Within GGA-PBEsol, Rb (Im-3m) is found to have a unit cell volume (2 atoms) of 172.3 Å³.
Within r²SCAN+rVV10, Rb3Tl2AgCl6 (C2/m) is found to have a unit cell volume (24 atoms) of 745.9 Å³ and a volume per atom of 31.08 Å³.
Pb2Ge2STe3 (R3m) was studied in HSE, where its unit cell volume (hexagonal axes) equals 703.6 Å³, its number of atoms in the cell equals 24 and its volume per atom equals 29.31 Å³.
Sn5Pb4Si3 (P3m1) was studied in PET-OMat-S (machine-learned potential), where its unit cell volume (12 atoms) equals 412.4 Å³.
Within GGA-PBEsol, Sc3Al2N5 (I4/mmm) is found to have a unit cell volume of 202.9 Å³ and a number of formula units Z of 2.
Within rev-vdW-DF2, MnFeSe2 (P-4m2) is found to have a unit cell volume of 72.41 Å³ and a number of formula units Z of 1.
Sc2ZnAl3 (R-3m) was studied in BEEF-vdW, where its unit cell volume (hexagonal axes, 18 atoms) equals 320.6 Å³.
1T-SnSe2 (P-3m1) was studied in PET-MAD-S 1.6+D3(BJ) (machine-learned potential), where its unit cell volume equals 78.28 Å³ and its number of formula units Z equals 1.
YOs2IrB2 (Cmmm) was studied in GGA-PBE, where its unit cell volume (Z = 2) equals 162.0 Å³.
CdH12TeO9 (R3) was studied in PET-MAD-S 1.6 (machine-learned potential), where its unit cell volume (hexagonal axes) equals 664.0 Å³, its number of atoms in the cell equals 69 and its volume per atom equals 9.623 Å³.
Ba2Ti2N3F3 (Cm) was studied in PET-MAD-S 1.6 (machine-learned potential), where its unit cell volume (Z = 2) equals 289.3 Å³ and its volume per atom equals 14.46 Å³.
Within r²SCAN, ScIrCoIn (F-43m) is found to have a unit cell volume (16 atoms) of 251.5 Å³ and a volume per atom of 15.72 Å³.
Al3RhO6 (Pc) was studied in r²SCAN, where its unit cell volume (Z = 2) equals 181.2 Å³ and its volume per atom equals 9.060 Å³.
La2WO5 (C2/m) was studied in r²SCAN, where its unit cell volume (64 atoms) equals 979.2 Å³.
Cu2TeS (Cmc21) was studied in HSE, where its unit cell volume equals 339.0 Å³ and its number of formula units Z equals 4.
cubic ZnO2 was studied in r²SCAN+rVV10, where its unit cell volume equals 114.5 Å³ and its number of formula units Z equals 4.
Within rVV10, C4H12F4O2Se2Sn2 (P-1) is found to have a unit cell volume (Z = 1) of 309.7 Å³.
Within PET-OMat-S (machine-learned potential), InGaN2 (R3m) is found to have a unit cell volume (hexagonal axes) of 333.8 Å³ and a number of formula units Z of 6.
Within SevenNet-l3i5 (machine-learned potential), SrMgPd4Sn2 (R-3m) is found to have a unit cell volume (hexagonal axes, Z = 3) of 493.9 Å³.
K2ZnSb (R3m) was studied in r²SCAN, where its unit cell volume (hexagonal axes) equals 507.2 Å³ and its number of formula units Z equals 3.
VS (Cmcm) was studied in r²SCAN, where its unit cell volume equals 106.0 Å³, its number of formula units Z equals 4 and its volume per atom equals 13.25 Å³.
Ca4SbNbS8 (C2/m) was studied in GGA-PBE, where its unit cell volume (28 atoms) equals 696.7 Å³.
Within r²SCAN, V48Ga15BC16 (Pmm2) is found to have a unit cell volume (80 atoms) of 948.8 Å³ and a volume per atom of 11.86 Å³.
TaPt8 (I4/mmm) was studied in GGA-PBEsol, where its unit cell volume equals 273.0 Å³ and its number of formula units Z equals 2.